Simulation summary

Hg3ZrS2Cl6 (P21/c) / r2SCAN and r2SCAN+rVV10 / highest polar longitudinal frequency 357 cm-1